Simulation summary

Crystal & Space group & Method & Result \\
\hline
cubic iron monogermanide & - & r2SCAN & unit cell volume 105.4 Å³; number of formula units Z 4 \\
alpha2-Ti3Ga & - & HSE06 & unit cell volume 129.0 Å³; number of formula units Z 2 \\
As2SO & P-1 & r²SCAN+D3(BJ) & unit-cell volume 166.4 Å³; number of formula units Z 2 \\
CdHfN2 & I41/amd & r2SCAN & volume of the unit cell 203.5 Å³; number of formula units Z 4 \\
Co2AgAl & Fmmm & MACE-MPA-0 (machine-learned potential) & conventional cell volume 212.9 Å³; number of formula units Z 4 \\
VBeSi & P63/mmc & r2SCAN & volume of the conventional unit cell (Z = 2) 67.80 Å³ \\
InO(NO3) & Pcca & r²SCAN+rVV10 & unit cell volume (Z = 4) 258.5 Å³; volume per atom 10.77 Å³ \\
CuGeO3 (copper metagermanate) & R-3 & r2SCAN & conventional cell volume (hexagonal axes) 1534 Å³; number of formula units Z 18 \\